Computed values

Within r2SCAN+rVV10, Rb4FeS4 (P42/nmc) is found to have an other spins edge below the valence band top of 0.35 eV and an other spins edge above the conduction band bottom of 1.14 eV. CaY2RhO6 (P21/c) was studied in r2SCAN, where its other spins edge below the valence band top equals 0.22 eV and its other spins edge above the conduction band bottom equals 2.12 eV. EuP₅O₁₄ (P2₁/c) was studied in r2SCAN, where its other spins edge below the valence band top equals 0.08 eV and its other spins edge above the conduction band bottom equals 3.80 eV. Within r2SCAN+U+rVV10, molybdenum pentachloride (#2) is found to have an other spins edge below the valence band top of 0.83 eV and an other spins edge above the conduction band bottom of 0.83 eV. Cu$_{3}$RhO$_{6}$ (#146) was studied in r2SCAN, where its other spins edge below the valence band top equals 0.05 eV and its other spins edge above the conduction band bottom equals 0.20 eV. Within r2SCAN+U, CaCrF$_{6}$ (#148) is found to have an other spins edge below the valence band top of 1.61 eV and an other spins edge above the conduction band bottom of 1.54 eV. Within r2SCAN+U+rVV10, CsMgTiBr$_{6}$ (#5) is found to have an other spins edge below the valence band top of 1.13 eV and an other spins edge above the conduction band bottom of 0.67 eV. Na$_{3}$Li$_{3}$Cr$_{2}$F$_{12}$ garnet was studied in r2SCAN+U, where its other spins edge below the valence band top equals 2.26 eV and its other spins edge above the conduction band bottom equals 0.84 eV. K2Pa2Se5 (Cmce) was studied in r2SCAN+rVV10, where its other spins edge below the valence band top equals 1.24 eV and its other spins edge above the conduction band bottom equals 0.18 eV. Within r2SCAN+U, YAcPuO6 (P-31c) is found to have an other spins edge below the valence band top of 0.83 eV and an other spins edge above the conduction band bottom of 0.70 eV. Sr$_{3}$MnBr$_{8}$ (#21) was studied in r2SCAN+U+rVV10, where its other spins edge below the valence band top equals 0.51 eV and its other spins edge above the conduction band bottom equals 0.07 eV. Within r2SCAN+rVV10, C$_{6}$H$_{10}$CuLi$_{2}$O$_{11}$ (#2) is found to have an other spins edge below the valence band top of 0.01 eV and an other spins edge above the conduction band bottom of 2.38 eV. Within r2SCAN+U, Cs2UCl7 (C2/c) is found to have an other spins edge below the valence band top of 0.03 eV and an other spins edge above the conduction band bottom of 0.56 eV. Within r2SCAN+rVV10, PbUF7 (P-1) is found to have an other spins edge below the valence band top of 1.66 eV and an other spins edge above the conduction band bottom of 0.05 eV. Within r2SCAN+U, MnGa$_{4}$O$_{8}$ (#12) is found to have an other spins edge below the valence band top of 0.01 eV and an other spins edge above the conduction band bottom of 0.89 eV. Within r2SCAN, Li$_{3}$CeNp$_{2}$S$_{6}$ (#12) is found to have an other spins edge below the valence band top of 2.23 eV and an other spins edge above the conduction band bottom of 0.49 eV.